First-principles data

Task: estimate the r²SCAN+rVV10 with HSE06 band edges result for a vacancy on the S sublattice in orthorhombic Cd₃SeS₂ (Fdd2) (Wyckoff position 8a at (0, 0, 0.13), chemical potentials most favourable to the defect) (remark: further charges may be stable).
Answer: formation energy (E_F = E_g/2) 1.22 eV

Q: What does r²SCAN with HSE06 band edges give for Ga vacancy in inverse spinel MgGa2O4 (Imma) (site 4a at 0 0 0, in the growth that favours it most)?
A: The formation energy (E_F = E_g/2) is 4.72 eV.

Task: estimate the r²SCAN with HSE06 band edges result for Be vacancy in BeSiAsP (I212121) (in the growth that favours it most) (remark: further charges may be stable).
Answer: formation energy (E_F = E_g/2) 2.33 eV

Q: What does r²SCAN with HSE06 band edges give for B on the Si site in orthorhombic Ru₂Si₃ (defect on 8d at 0.18, 0.06, 0.59, under the growth conditions where it forms most easily)?
A: The formation energy (E_F = E_g/2) is 1.01 eV.

Task: estimate the r²SCAN+rVV10 with HSE06 band edges result for the I self-interstitial in monoclinic BiTeI (P2₁/m) (in equilibrium with the host's decomposition products) (remark: further charges may be stable).
Answer: formation energy (E_F = E_g/2) 2.27 eV

Q: What does r²SCAN with HSE06 band edges give for Si on the Al site in Lu₃Al₅O₁₂ garnet (defect on 24d at 0.38, 0, 0.25, under the growth conditions where it forms most easily) (remark: further charges may be stable)?
A: The formation energy (E_F = E_g/2) is -1.09 eV.

Q: What does r²SCAN with HSE06 band edges give for Li in an interstitial position in 21R-SiC (R3m) (at the allowed chemical potentials that minimize its formation energy)?
A: The formation energy (E_F = E_g/2) is 1.25 eV.

Q: What does r²SCAN with HSE06 band edges give for a Cd-on-Ga antisite in wurtz-stannite AgCd₂GaS₄ (at the allowed chemical potentials that minimize its formation energy)?
A: The formation energy (E_F = E_g/2) is 0.68 eV.

Task: estimate the r²SCAN with HSE06 band edges result for a Sr-on-Y antisite in double perovskite Sr₂YTaO₆ (at the allowed chemical potentials that minimize its formation energy).
Answer: formation energy (E_F = E_g/2) -0.06 eV

Task: estimate the r²SCAN with HSE06 band edges result for the Y self-interstitial in hexagonal Y₂O₃ (P3̄m1) (at the allowed chemical potentials that minimize its formation energy).
Answer: formation energy (E_F = E_g/2) 1.04 eV

Task: estimate the r²SCAN with HSE06 band edges result for Li in an interstitial position in zircon-type ScPO₄ (I4₁/amd) (at the allowed chemical potentials that minimize its formation energy) (remark: further charges may be stable).
Answer: formation energy (E_F = E_g/2) 0.64 eV

Q: What does r²SCAN+rVV10 with HSE06 band edges give for Li in an interstitial position in black P (at the allowed chemical potentials that minimize its formation energy)?
A: The formation energy (E_F = E_g/2) is 0.96 eV.

Q: What does r²SCAN with HSE06 band edges give for Mg vacancy in Mg3(BO3)2 (Pnnm) (site 2a at 0 0 0, in the growth that favours it most)?
A: The formation energy (E_F = E_g/2) is 0.57 eV.

Task: estimate the r²SCAN with HSE06 band edges result for C on the P site in monoclinic BaCuSi₂P₃ (P2₁/m) (2e site at (0.91, 0.25, 0.37), most favorable growth conditions for the defect).
Answer: formation energy (E_F = E_g/2) 2.38 eV

Q: What does r²SCAN with HSE06 band edges give for Al on the C site in monoclinic B₄C (Cm) (Wyckoff position 2a at (0.82, 0, 0.7), chemical potentials most favourable to the defect)?
A: The formation energy (E_F = E_g/2) is 2.33 eV.

Task: estimate the r²SCAN with HSE06 band edges result for a vacancy on the O sublattice in rhombohedral BaNb₂V₂O₁₁ (R3̄m) (defect on 9d at 0.5, 0, 0.5, under the growth conditions where it forms most easily) (remark: further charges may be stable; By its imaginary polar vibration the perfect crystal would distort at 0 K, and these numbers are for the undistorted form).
Answer: formation energy (E_F = E_g/2) -0.98 eV

Q: What does r²SCAN with HSE06 band edges give for Mg on the La site in cubic La₂O₃ (Wyckoff position 8a at (0, 0, 0), chemical potentials most favourable to the defect)?
A: The formation energy (E_F = E_g/2) is 1.72 eV.

Task: estimate the r²SCAN with HSE06 band edges result for Li on the Zn site in inverse spinel Zn₂SnO₄ (Imma) (growth environment most conducive to this defect, lattice site 4c (0.25, 0.25, 0.25)) (remark: further charges may be stable).
Answer: formation energy (E_F = E_g/2) 0.90 eV

Task: estimate the r²SCAN+rVV10 with HSE06 band edges result for Mo on the W site in 2H-WSe₂ (at the allowed chemical potentials that minimize its formation energy) (remark: further charges may be stable).
Answer: formation energy (E_F = E_g/2) -0.01 eV

Q: What does r²SCAN with HSE06 band edges give for a Cu-on-As antisite in sinnerite (Cu₆As₄S₉) (Wyckoff position 1a at (0.26, 0.75, 1.0), chemical potentials most favourable to the defect) (remark: further charges may be stable)?
A: The formation energy (E_F = E_g/2) is 0.32 eV.

Q: What does r²SCAN with HSE06 band edges give for a vacancy on the Si sublattice in orthorhombic MgSiAsP (I2₁2₁2₁) (at the allowed chemical potentials that minimize its formation energy) (remark: further charges may be stable)?
A: The formation energy (E_F = E_g/2) is 2.54 eV.

Task: estimate the r²SCAN with HSE06 band edges result for the Ge self-interstitial in tetragonal Al₂GeSe (I4̄2d) (at the allowed chemical potentials that minimize its formation energy).
Answer: formation energy (E_F = E_g/2) 2.84 eV

Task: estimate the r²SCAN with HSE06 band edges result for a vacancy on the Si sublattice in orthorhombic SrCaSi (Pnma) (at the allowed chemical potentials that minimize its formation energy) (remark: further charges may be stable).
Answer: formation energy (E_F = E_g/2) 0.41 eV

Q: What does r²SCAN with HSE06 band edges give for a Sc-on-Cu antisite in trigonal Cu₂ScInO₄ (P3̄m1) (at the allowed chemical potentials that minimize its formation energy) (remark: further charges may be stable)?
A: The formation energy (E_F = E_g/2) is 3.79 eV.

Task: estimate the r²SCAN with HSE06 band edges result for Sn on In's site in Cu2InAlS4 (I-4) (in the growth that favours it most).
Answer: formation energy (E_F = E_g/2) 0.61 eV

Task: estimate the r²SCAN+rVV10 with HSE06 band edges result for a vacancy on the O sublattice in ilmenite-type TiSnO₃ (R3̄) (at the allowed chemical potentials that minimize its formation energy) (remark: further charges may be stable).
Answer: formation energy (E_F = E_g/2) 2.30 eV

Task: estimate the r²SCAN with HSE06 band edges result for Ni on the Ge site in zinc-blende GeSi (at the allowed chemical potentials that minimize its formation energy) (remark: further charges may be stable).
Answer: formation energy (E_F = E_g/2) 2.35 eV

Task: estimate the r²SCAN with HSE06 band edges result for interstitial Na in ZrO2 (P42/nmc) (in the growth that favours it most) (remark: further charges may be stable).
Answer: formation energy (E_F = E_g/2) 1.27 eV

Q: What does r²SCAN with HSE06 band edges give for Se on S's site in FeAsS (P21/c) (in the growth that favours it most)?
A: The formation energy (E_F = E_g/2) is 0.37 eV.

Q: What does r²SCAN+rVV10 with HSE06 band edges give for an Ag-on-In antisite in tetragonal AgIn₂PSe₂ (I4̄m2) (at the allowed chemical potentials that minimize its formation energy) (remark: further charges may be stable)?
A: The formation energy (E_F = E_g/2) is 1.64 eV.

Q: What does r²SCAN+rVV10 with HSE06 band edges give for Br on the Se site in monoclinic BaAsSe₃ (P2₁/c) (4e site at (0.13, 0.19, 0.95), most favorable growth conditions for the defect) (remark: further charges may be stable)?
A: The formation energy (E_F = E_g/2) is 1.24 eV.

Q: What does r²SCAN with HSE06 band edges give for a vacancy on the O sublattice in triclinic Pb₂B₂O₅ (P1) (Wyckoff position 1a at (0.9, 0.43, 0.41), chemical potentials most favourable to the defect) (remark: further charges may be stable)?
A: The formation energy (E_F = E_g/2) is 0.14 eV.